{"formula": "ZrMn₃Pd₁₂", "sg": "P4/mmm, tetragonal", "xc": "r²SCAN", "ρ [g/cm³]": 10.46, "average nearest-neighbour interatomic distance [Å]": 2.763, "unit cell dimension a [Å]": 3.940, "length of lattice vector c [Å]": 15.68, "⟨d_NN⟩ (Zr site, 12-fold coordination) [Å]": 2.804}
{"formula": "Fe₃PtC", "sg": "Pm3̄m, cubic", "xc": "r²SCAN", "ρ [g/cm³]": 10.78, "energy above the convex hull of competing phases [meV/atom]": 189, "cohesive energy E_c [eV per atom]": 5.44, "DOS at E_F [per eV per atom]": 0.63}
{"formula": "Hf₄CN₃", "sg": "R3̄m, rhombohedral", "xc": "r²SCAN", "ρ [g/cm³]": 13.48, "energy above the convex hull of competing phases [meV/atom]": 23, "cohesive energy E_c [eV per atom]": 7.65, "DOS at E_F [per eV per atom]": 0.26}
{"formula": "cubic zirconium(IV) nitride", "expt.": "density = 7.15 g/cm³ (cubic (c-Zr3N4))", "xc": "r²SCAN", "ρ [g/cm³]": 7.04, "energy above the convex hull of competing phases [meV/atom]": 61, "cohesive energy E_c [eV per atom]": 6.92}
{"formula": "VW", "sg": "Pm-3m", "xc": "r²SCAN", "ρ [g/cm³]": 13.52, "average nearest-neighbour interatomic distance [Å]": 2.655, "unit cell dimension a [Å]": 3.066, "minimum W–neighbor distance d_min [Å]": 2.655}
{"formula": "ScTi₃O₆", "sg": "P1, triclinic", "xc": "r²SCAN+U", "ρ [g/cm³]": 4.28, "energy above the convex hull of competing phases [meV/atom]": 17}
{"formula": "Ca5Sn3H", "sg": "I4/mcm", "xc": "r²SCAN", "ρ [g/cm³]": 3.72, "energy above the convex hull of competing phases [meV/atom]": -14, "cohesive energy E_c [eV per atom]": 3.27, "DOS at E_F [per eV per atom]": 0.64}
{"formula": "melt-quenched amorphous SnO₂-Ga₂O₃-ZnO (molar ratio 77.2:8.7:14.1)", "xc": "r²SCAN+rVV10", "remark": "a learned potential made the glass", "mass density [g/cm³]": 6.24}
{"formula": "melt-quenched amorphous HfO₂-Al₂O₃-ZrO₂ (molar ratio 69:17:14)", "xc": "r²SCAN+rVV10", "remark": "a learned potential made the glass", "mass density [g/cm³]": 7.534, "Young modulus [GPa]": 149.208, "mean cationic coordination number ⟨CN⟩": 5.947, "mean bond distance [Å]": 2.047, "energy of formation from the elements [eV per atom]": -3.580}
{"formula": "Mg₂Pd₃As", "sg": "R3̄m, rhombohedral", "xc": "r²SCAN", "ρ [g/cm³]": 7.362, "average nearest-neighbour interatomic distance [Å]": 2.612, "unit cell dimension a [Å]": 5.473, "length of lattice vector c [Å]": 11.55, "⟨d_NN⟩ (Pd site, 12-fold coordination) [Å]": 2.839}
{"formula": "Rb₂Zn₂O₃", "sg": "C2/m, monoclinic", "xc": "vdW-DF3-opt2", "ρ [g/cm³]": 5.07, "energy above the convex hull of competing phases [meV/atom]": 11}
{"formula": "melt-quenched amorphous Ge₄₉Te₃₂Se₁₉", "xc": "r²SCAN+rVV10", "remark": "a learned potential made the glass", "mass density [g/cm³]": 5.271, "Young modulus [GPa]": 29.215, "average coordination number": 2.997, "mean bond distance [Å]": 2.631, "energy of formation from the elements [eV per atom]": -0.002}
{"formula": "CrCd₄In₇Sn₄As₁₆", "sg": "I4̄, tetragonal", "xc": "r²SCAN+rVV10", "ρ [g/cm³]": 5.59, "energy above the convex hull of competing phases [meV/atom]": 41, "cohesive energy E_c [eV per atom]": 3.06, "DOS at E_F [per eV per atom]": 0.08}
{"formula": "HfSbTe", "sg": "C2/m, monoclinic", "xc": "r²SCAN", "ρ [g/cm³]": 9.42, "energy above the convex hull of competing phases [meV/atom]": 22, "cohesive energy E_c [eV per atom]": 4.44, "DOS at E_F [per eV per atom]": 0.04}
{"formula": "L12 Pt₃Ni", "xc": "r²SCAN", "ρ [g/cm³]": 18.70, "average nearest-neighbour interatomic distance [Å]": 2.724, "unit cell dimension a [Å]": 3.852, "⟨d_NN⟩ (Ni site, 12-fold coordination) [Å]": 2.724}
{"formula": "melt-quenched amorphous CaO/B₂O₃-doped SiO₂ (9.3 mol% CaO and 3.6 mol% B₂O₃)", "xc": "r²SCAN+rVV10", "remark": "a learned potential made the glass", "mass density [g/cm³]": 2.33}
{"formula": "amorphous Nb16La14Te70 oxide", "xc": "r²SCAN+rVV10", "remark": "a learned potential made the glass", "mass density [g/cm³]": 5.414, "Young modulus [GPa]": 51.862, "mean cationic coordination number ⟨CN⟩": 4.915, "mean bond distance [Å]": 2.104, "energy of formation from the elements [eV per atom]": -1.789}
{"formula": "Zr₈Se₃S", "sg": "Imm2, orthorhombic", "xc": "r²SCAN", "ρ [g/cm³]": 6.408, "average nearest-neighbour interatomic distance [Å]": 2.734, "unit cell dimension a [Å]": 3.493, "unit-cell edge length b [Å]": 24.45, "length of lattice vector c [Å]": 6.061, "average nearest-neighbor distance around S (CN = 6) [Å]": 2.696}
{"formula": "Mg₅N₂Te₂", "sg": "Imma, orthorhombic", "xc": "r²SCAN+rVV10", "ρ [g/cm³]": 4.10, "cohesive energy E_c [eV per atom]": 3.50}
{"formula": "Pb₂HfO₆", "sg": "P4₂/mnm, tetragonal", "xc": "r²SCAN", "ρ [g/cm³]": 9.38, "energy above the convex hull of competing phases [meV/atom]": 38, "cohesive energy E_c [eV per atom]": 5.10}
{"formula": "Nb₄GaGeC₂", "sg": "P6̄m2, hexagonal", "xc": "r²SCAN", "ρ [g/cm³]": 7.75, "energy above the convex hull of competing phases [meV/atom]": 21, "cohesive energy E_c [eV per atom]": 6.55, "DOS at E_F [per eV per atom]": 0.34}
{"formula": "TlFeO(CO₃)", "sg": "Pnma, orthorhombic", "xc": "r²SCAN+U", "ρ [g/cm³]": 6.07, "energy above the convex hull of competing phases [meV/atom]": 31}
{"formula": "La₄Ni₅Ru", "sg": "C2/m, monoclinic", "xc": "r²SCAN", "ρ [g/cm³]": 8.19, "energy above the convex hull of competing phases [meV/atom]": 5, "cohesive energy E_c [eV per atom]": 4.81, "DOS at E_F [per eV per atom]": 0.58}
{"formula": "YZr2N3", "sg": "P-3m1", "xc": "r²SCAN", "ρ [g/cm³]": 6.79, "energy above the convex hull of competing phases [meV/atom]": 9, "cohesive energy E_c [eV per atom]": 6.94, "DOS at E_F [per eV per atom]": 0.26}
{"formula": "MnSnF₆", "sg": "R3̄, rhombohedral", "expt.": "density = 3.98 g/cm³ (LiSbF6 type, pycnometry)", "xc": "r²SCAN+U", "ρ [g/cm³]": 4.13, "energy above the convex hull of competing phases [meV/atom]": -93}
{"formula": "Sn₂Ge", "sg": "Cc, monoclinic", "xc": "r²SCAN", "ρ [g/cm³]": 5.56, "energy above the convex hull of competing phases [meV/atom]": 33, "cohesive energy E_c [eV per atom]": 3.43, "DOS at E_F [per eV per atom]": 0.01}
{"formula": "amorphous Zn67Ga33 oxide", "xc": "r²SCAN+rVV10", "remark": "a learned potential made the glass", "mass density [g/cm³]": 5.42}
{"formula": "NbRhSi", "sg": "Pnma, orthorhombic", "xc": "r²SCAN", "ρ [g/cm³]": 8.47, "energy above the convex hull of competing phases [meV/atom]": -150, "cohesive energy E_c [eV per atom]": 6.45, "DOS at E_F [per eV per atom]": 0.19}
{"formula": "MgGa₂GeO₆", "sg": "R3, rhombohedral", "xc": "r²SCAN", "ρ [g/cm³]": 5.73}
{"formula": "Ti₃Ag₃Pt₂", "sg": "R3̄m, rhombohedral", "case": "SL with (m, n) = (1, 1)", "xc": "r²SCAN", "ρ [g/cm³]": 10.95, "average nearest-neighbour interatomic distance [Å]": 2.840, "unit cell dimension a [Å]": 5.680, "length of lattice vector c [Å]": 13.97, "average nearest-neighbor distance around Ti (CN = 12) [Å]": 2.844, "average nearest-neighbor distance around Ag (CN = 12) [Å]": 2.844}
{"formula": "RhHfO₂(BO₃)", "sg": "P2₁/c, monoclinic", "xc": "r²SCAN", "ρ [g/cm³]": 7.81, "energy above the convex hull of competing phases [meV/atom]": 87, "cohesive energy E_c [eV per atom]": 6.46}
{"formula": "TaVO₅", "sg": "Cc, monoclinic", "xc": "r²SCAN+U", "ρ [g/cm³]": 6.61, "energy above the convex hull of competing phases [meV/atom]": 78}